Calculated properties

compound, space group, case, functional, result
In(101) on a LaSn3(111) substrate, -, -, r2SCAN+rVV10, work per unit area to separate the interface into two free surfaces 1.10 J m-2; shortest film–substrate distance 3.24 Å; contact potential 0.230 eV
CoAl(110)/OsB2(210), -, -, r2SCAN+rVV10, reversible work per unit area to separate the interface into two free surfaces 3.65 J m-2; interfacial work of adhesion (bounded above by 2γ of the metal) 3.65 J m-2; contact angle θ 69 °; equilibrium interfacial distance d0 1.31 Å
RbTmBeS3, Cmcm, -, DFT (r2SCAN), E_form -1.82 eV atom⁻¹
alpha-Al2BaGe2, -, free holes, HSE06 with spin–orbit coupling, Seebeck coefficient at 600 K and a carrier concentration of 1e+18 cm⁻³ -24 uV/K; Seebeck coefficient at 600 K and a carrier concentration of 1e+19 cm⁻³ -19 uV/K; Seebeck coefficient at 600 K and a carrier concentration of 1e+20 cm⁻³ 30 uV/K; Seebeck coefficient at 600 K and a carrier concentration of 1e+21 cm⁻³ 46 uV/K
Ga3LaSrO7, No. 35, "point defect V_Ga, atomic position 4e: 0, 0.36, 0.54", r2SCAN with HSE06 band edges, ZPL energy for hole capture by the -3 charge state 2.53 eV; mean phonon energy ħω for hole capture at q = -3 30 meV; emission peak energy for radiative hole capture in charge state -3 1.57 eV
In2AgPt9, No. 123, -, DFT (r2SCAN), width of the hyperbolic region 0.00 eV; absorptive part ε2 of the interband dielectric function averaged from 800 to 2500 nm 47
ZnCs2F5, No. 123, "(001) plane strained biaxially by +2%, remaining dimensions unchanged", hybrid DFT (HSE06), lowest zone-center optical phonon frequency (negative if imaginary) 46.04 1/cm
RhCo2PdO6, No. 146, R3 atomic arrangement with 25% mixed pairs, DFT (PBEsol), mean atomic volume 9.5 Å^3/atom